Simulation summary

When ZrScCo4Si4 (space group Cmmm) is calculated with PBEsol, the density of states within about 0.4 eV of the Fermi level is 0.573 states/eV per atom, the shear modulus (Hill average) is 106.7 GPa, the Young's modulus (Hill average) is 268.6 GPa, the highest zone-centre vibration of the computed cell is 502.9 cm⁻¹, the energy of mixing from ScCo2Si2 and ZrCo2Si2 in the I4/mmm structure is 1.696 meV/atom and the Poisson's ratio (Hill average) is 0.259.
When Mg2Pb (space group Fm-3m) is calculated with LAK, the density of states within about 0.4 eV of the Fermi level is 0.107 states/eV per atom.
When a Cu dopant on a Pt site in pyrite-type PtSb2 (space group Pa-3) (sublattice concentration 1/8) is calculated with PBEsol, the density of states within about 0.4 eV of the Fermi level is 0.258 states/eV per atom.
We ran PBE on tetragonal Pd1 Rh1 (space group P4/mmm) and found that its density of states within about 0.4 eV of the Fermi level is 1.769 states/eV per atom and its energy of mixing from Pd and Rh in the Fm-3m structure is 108.4 meV/atom.
When NbW3Se8 (space group Pmm2) is calculated with rev-vdW-DF2, the density of states within about 0.4 eV of the Fermi level is 0.313 states/eV per atom.
When an As dopant on a S site (next to 3 Ta) in hexagonal Nb1 S4 Ta1 (space group P-6m2) (sublattice concentration 1/16) is calculated with optB88-vdW, the density of states within about 0.4 eV of the Fermi level is 0.622 states/eV per atom.
When a P dopant on a C site (site 2 of 3) in rhombohedral C5 Ti4 W1 (space group R-3m) (dopant: P, 20%) is calculated with PBE, the density of states within about 0.4 eV of the Fermi level is 0.376 states/eV per atom.
When cubic Ag1 Li2 Sb1 (space group Fm-3m) is calculated with PBEsol (remark: doubtful: the cell's symmetry or starting geometry may have kept it from a lower structure), the density of states within about 0.4 eV of the Fermi level is 0.243 states/eV per atom.
When orthorhombic Co3 Ni1 Si8 (space group Pmmm) (uniaxially strained by +4.5% along [100]) is calculated with revPBE, the density of states within about 0.4 eV of the Fermi level is 0.288 states/eV per atom.
When tetragonal C1 Ge1 Si2 (space group P-4m2) is calculated with r2SCAN, the density of states within about 0.4 eV of the Fermi level is 0.120 states/eV per atom.
When rhombohedral Ni4 Ti3 (space group R-3) is calculated with PBEsol, the density of states within about 0.4 eV of the Fermi level is 0.906 states/eV per atom.
We ran PBE on orthorhombic B8 Mo1 W1 (space group Pmmm) (1/1 SL) and found that its density of states within about 0.4 eV of the Fermi level is 0.103 states/eV per atom.
When a Ge dopant on a Si site in tetragonal Ca1 Pd2 Si2 (space group I4/mmm) (sublattice concentration 1/10) is calculated with r2SCAN, the density of states within about 0.4 eV of the Fermi level is 0.486 states/eV per atom.
When orthorhombic As2 Pd2 Sr1 (space group Fmmm) is calculated with r2SCAN, the density of states within about 0.4 eV of the Fermi level is 0.399 states/eV per atom.
We ran r2SCAN on face-centered cubic Li and found that its density of states within about 0.4 eV of the Fermi level is 0.476 states/eV per atom.
We ran LDA on orthorhombic Ni2 Si2 Zr1 (space group Fmmm) and found that its density of states within about 0.4 eV of the Fermi level is 0.588 states/eV per atom.
When a neutral Ga vacancy in Ga (space group Cmce) (32-atom cell) is calculated with MS2, the density of states within about 0.4 eV of the Fermi level is 0.315 states/eV per atom.
We ran PBE on β-tin Si (space group I41/amd) and found that its density of states within about 0.4 eV of the Fermi level is 0.380 states/eV per atom.
When a Li dopant on a Cd site in tetragonal Cd1 Ni2 O4 (space group I4_1/a) (sublattice concentration 1/4) is calculated with PBEsol, the density of states within about 0.4 eV of the Fermi level is 0.398 states/eV per atom, the spin polarisation near the Fermi level is 65.35 %, the net spin moment of the cell is 6.918 μB and the largest spin moment on one atom is 0.656 μB.
We ran r2SCAN on a neutral vacancy on the Si sublattice (site 2 of 2) in orthorhombic Ni1 Pd1 Si2 (space group Pmn2_1) (supercell of 32 atoms) and found that its density of states within about 0.4 eV of the Fermi level is 0.261 states/eV per atom.
We ran PBE on YNi2Si2 (space group I4/mmm) and found that its density of states within about 0.4 eV of the Fermi level is 0.619 states/eV per atom.
We ran r2SCAN on tetragonal As1 In3 P2 (space group I4/mmm) and found that its density of states within about 0.4 eV of the Fermi level is 0.461 states/eV per atom.
We ran PBEsol on tetragonal C1 Hf2 N1 (space group P4/mmm) and found that its density of states within about 0.4 eV of the Fermi level is 0.213 states/eV per atom, its shear modulus (Hill average) is 208.7 GPa, its Young's modulus (Hill average) is 499.7 GPa, its highest zone-centre vibration of the computed cell is 585.6 cm⁻¹, its energy of mixing from HfC and HfN in the Fm-3m structure is -63.33 meV/atom and its Poisson's ratio (Hill average) is 0.197.
We ran LDA on a two-dimensional (2D) nanosheet of S2 Ta3 Te4 and found that its density of states within about 0.4 eV of the Fermi level is 0.525 states/eV per atom.
We ran PBEsol on tetragonal Pb1 Sr1 (space group P4/mmm) and found that its density of states within about 0.4 eV of the Fermi level is 0.438 states/eV per atom, its shear modulus (Hill average) is 20.52 GPa, its Young's modulus (Hill average) is 50.97 GPa, its highest zone-centre vibration of the computed cell is 137.7 cm⁻¹, its Poisson's ratio (Hill average) is 0.242 and its longitudinal speed of sound in a polycrystal is 2.834 km/s.
When face-centered cubic Ir is calculated with WC, the density of states within about 0.4 eV of the Fermi level is 0.936 states/eV per atom.
We ran LDA on a P dopant on a S site (site 3 of 4) in monoclinic Nb3 O2 S2 (space group Pm) (dopant: P, 25%) and found that its density of states within about 0.4 eV of the Fermi level is 0.422 states/eV per atom.
We ran LAK on hexagonal Ag3 In1 (space group P-6m2) (remark: doubtful) and found that its density of states within about 0.4 eV of the Fermi level is 0.314 states/eV per atom.
We ran optB88-vdW on MnP-type PdGe (space group Pnma) and found that its density of states within about 0.4 eV of the Fermi level is 0.294 states/eV per atom.
When trigonal Au1 Cu1 Sn2 (space group P-3m1) ((0001)-plane biaxial strain: +2%) is calculated with RPBE, the density of states within about 0.4 eV of the Fermi level is 0.373 states/eV per atom, the energy relative to the unstrained cell is 6.632 meV/atom and the mean in-plane stress, positive in tension is 2.264 GPa.
When the neutral W self-interstitial in bcc W (supercell of 32 atoms) is calculated with rSCAN, the density of states within about 0.4 eV of the Fermi level is 0.510 states/eV per atom.
When L12 Cu3Pd (space group Pm-3m) is calculated with PBE, the density of states within about 0.4 eV of the Fermi level is 0.362 states/eV per atom.